First-principles data

Q: What does r²SCAN give for Fe$_3$MnAs$_4$ (#6)?
A: The cell volume is 117.7 Å³ and the number of formula units Z is 1.

Task: estimate the SevenNet-l3i5 (machine-learned potential) result for infinite-layer SrFeO2 (P4/mmm).
Answer: cell volume (Z = 1) 57.71 Å³

Task: estimate the DFT-LDA result for CuAu-ordered GaInSb$_2$.
Answer: cell volume 121.3 Å³, number of formula units Z 1 and volume per atom 30.32 Å³

Q: What does r²SCAN give for Be$_2$ZnN$_2$ (#164)?
A: The cell volume is 38.45 Å³, the number of atoms in the cell is 5 and the volume per atom is 7.690 Å³.

Task: estimate the r²SCAN result for TiRuSi (P-62m).
Answer: cell volume (9 atoms) 127.8 Å³

Task: estimate the r²SCAN result for TiCu$_3$Te$_2$Se$_2$ (#35).
Answer: cell volume (Z = 2) 384.8 Å³ and volume per atom 24.05 Å³

Q: What does GGA-PBE give for Zr$_2$VN$_3$ (#164) (remark: doubtful)?
A: The cell volume is 65.94 Å³, the number of formula units Z is 1 and the volume per atom is 10.99 Å³.

Q: What does r2SCAN+rVV10 give for Sn$_2$Th$_3$N$_2$ (#12)?
A: The cell volume (14 atoms) is 345.2 Å³ and the volume per atom is 24.66 Å³.

Q: What does r2SCAN+rVV10 give for Sc$_2$SiTe$_5$ (#12)?
A: The cell volume (32 atoms) is 966.4 Å³.

Task: estimate the r²SCAN result for C54 titanium disilicide (#70).
Answer: cell volume 335.2 Å³, number of formula units Z 8 and volume per atom 13.97 Å³

Task: estimate the r2SCAN+U result for NiLiNa$_2$Cl$_6$ (#1).
Answer: cell volume 215.2 Å³ and number of atoms in the cell 10

Task: estimate the r2SCAN+rVV10 result for lead sulfide (#62).
Answer: cell volume (Z = 4) 209.6 Å³ and volume per atom 26.20 Å³